DFT results

When TlSrLaCuO5 [P4mm] is calculated with r2SCAN, the absolute value of the spin moment μ<sub>S</sub> at the Cu site (SOC included) is 0.49 μB.
When Tl<sub>3</sub>PaU<sub>3</sub>Te<sub>8</sub> [R-3m, no. 166] is calculated with r2SCAN+rVV10, the absolute value of the spin moment μ<sub>S</sub> at the Pa site (SOC included) is 1.00 μB and the absolute value of the spin moment μ<sub>S</sub> at the U site (SOC included) is 2.56 μB.
We ran r2SCAN+rVV10 on ReH<sub>2</sub>Br<sub>6</sub> [P2<sub>1</sub>/c, no. 14] and found that its absolute value of the spin moment μ<sub>S</sub> at the Re site (SOC included) is 1.76 μB.
When PbIn2NpBr8 [P2/m] is calculated with r2SCAN+rVV10, the absolute value of the spin moment μ<sub>S</sub> at the Np site (SOC included) is 2.87 μB.
When Na3La3UTe8 [R-3m] is calculated with r2SCAN+rVV10, the absolute value of the spin moment μ<sub>S</sub> at the U site (SOC included) is 1.99 μB and the net spin moment with SOC is 1.91 μB per formula unit.
When Rb<sub>2</sub>NbI<sub>5</sub>Cl [I4mm, no. 107] is calculated with r2SCAN+rVV10, the absolute value of the spin moment μ<sub>S</sub> at the Nb site (SOC included) is 0.61 μB.
When BiVS<sub>2</sub> [P-1, no. 2] is calculated with r2SCAN, the absolute value of the spin moment μ<sub>S</sub> at the V site (SOC included) is 1.60 μB.
We ran r2SCAN on Rb2U3PuO12 [R-3m] and found that its absolute value of the spin moment μ<sub>S</sub> at the Pu site (SOC included) is 3.33 μB and its net spin moment with SOC is 3.80 μB per formula unit.